Simulation summary

| Crystal | Symmetry | System | Method | Result |
|---|---|---|---|---|
| BiGaPt2Ti2(101) slab | No. 122 | top layer TiBi, then Pt, from the bulk band edges | HSE06 | surface EA 3.34 eV |
| O5Te2 | No. 4 | N_O, site 2a at 0.03 0.65 0.1, in equilibrium with the phases into which the crystal would decompose | r2SCAN with HSE06 band edges | formation energy in the +3 charge state with the Fermi level at the valence band maximum 1.91 eV; formation energy in the +2 charge state with the Fermi level at the valence band maximum 2.59 eV; formation energy in the 0 charge state with the Fermi level at the valence band maximum 4.70 eV; formation energy in the -1 charge state with the Fermi level at the valence band maximum 6.33 eV |
| O14S2Sm2Te2Zn | No. 2 | at 300 K | r²SCAN | isochoric volumetric heat capacity 2.10 MJ/(m³ K) |
| Pb4S2Se3Sn2Te | No. 5 | - | AM05 | mean atomic volume 27.8 Å^3/atom |